We ran DFT (r2SCAN) on monoclinic CaGeP₂O₈ [C2/m, #12] (remark: without LO-TO splitting) and found that its highest Γ-point phonon frequency is 1222 cm^-1. We ran DFT (r2SCAN) on monoclinic Al₃Cr₂Ti₄C₃ [C2/c, #15] and found that its C 2p orbital occupancy per atom is 3.3 and its DOS-weighted average of E − EF over occupied C 2p states is -4.00 eV. We ran DFT (r2SCAN) on orthorhombic Zn₂Au₂Sc₃ [Cmmm, #65] and found that its elastic stiffness constant C44 is 30.0 GPa, its elastic stiffness constant C55 is 59.7 GPa and its elastic stiffness constant C66 is 52.4 GPa. When orthorhombic InCu₂Pd₃ [Cmmm, #65] is calculated with DFT (r2SCAN), the Drude plasma energy ħΩ_p is 5.89 eV, the root mean square (RMS) electron velocity on the Fermi surface is 8.58 ×10⁵ m/s, the figure of merit ρ0λ is 12.6 ×10⁻¹⁶ Ω m², the minimum plasma energy ħω_p is 5.04 eV, the maximum plasma frequency is 7.00 eV and the resistivity scaling figure of merit ρλ for the best axis is 9.48 ×10⁻¹⁶ Ω m². When hexagonal SnInBa [P6̄m2, #187] is calculated with DFT (r2SCAN), the bulk resistivity times mean free path along the axis where the product is largest is 42.8 ×10⁻¹⁶ Ω m². When cubic MoScF₆ [Fm3̄m, #225] is calculated with r2SCAN+U, the E_f is -3.53 eV/atom. When cubic CuPtRhSc [F4̄3m, #216] is calculated with DFT (r2SCAN), the unscreened Drude plasma energy is 4.78 eV, the lowest plasmon frequency is 12.07 eV, the onset of interband transitions is 0.35 eV, the plasmonic quality factor −ε1/ε2 at 633 nm is 0.18, the solar absorptance of an opaque sample is 40 % and the T_lum (film thickness 10 nm) is 22 %. We ran r2SCAN+rVV10 on monoclinic SnCdSr₂Cl₈ [P2/m, #10] and found that its E_f is -2.06 eV/atom. We ran DFT (r2SCAN) on tetragonal ZnAgRu [P4/nmm, #129] and found that its G is 66.6 GPa, its Young's modulus E is 173 GPa, its ν is 0.30, its density is 10.3 g/cm³, its bulk modulus under hydrostatic loading is 144 GPa and its universal elastic anisotropy index is 0.65. When anti-B-sesquioxide-type Mg3N2 [C2/m] is calculated with DFT (r2SCAN), the calculated lowest direct band-gap energy E_dir is 2.147 eV. Experimentally, Mg3N2 (anti-bixbyite, Ia-3) has a band gap of 2.8 eV. We ran r2SCAN+rVV10 shifted to the HSE06 gap on monoclinic HgNa₃As [P2₁/m, #11] and found that its calculated absorption onset relative to the band gap is 0.20 eV, its direct absorption onset at α = 10 μm⁻¹ is 1.23 eV, its direct absorption coefficient at 589 nm is 62 per μm and its η_max of an ideal 0.5 μm thick solar cell (direct transitions only) is 8.7 %. We ran HSE06 + spin-orbit coupling on mobile holes (h⁺) in monoclinic LaCa₂SbO₆ [P2₁/c, #14] and found that its maximum power factor divided by relaxation time at 300 K is 13 ×10¹⁰ W/(m K² s), its maximum power factor divided by relaxation time at 600 K is 25 ×10¹⁰ W/(m K² s) and its maximum power factor divided by relaxation time at 900 K is 30 ×10¹⁰ W/(m K² s). We ran DFT (r2SCAN) on orthorhombic LiBa₃Ta₂O₁₁B₂F [Amm2, #38] and found that its E_f is -3.14 eV/atom. When Sr2ScGaO5 [Cmc21] is calculated with DFT (r2SCAN), the O 2p orbital occupancy per atom is 5.1 and the centre of gravity of the occupied O 2p states with respect to the top of the valence band is -1.48 eV. We ran DFT (r2SCAN) on orthorhombic In₂IrSm [Cmcm, #63] and found that its density is 10.63 g/cm³, its formation energy with respect to competing phases is -4 meV per atom and its total DOS at the Fermi energy is 0.58 per eV per atom. We ran DFT (r2SCAN) on rhombohedral ordered Mg₀.₇₅Zn₀.₂₅Rh [R3̄m, #166] and found that its imaginary part of the dielectric constant due to interband transitions at 3 eV is 10 and its imaginary part of the dielectric constant due to interband transitions at 5 eV is 6.2.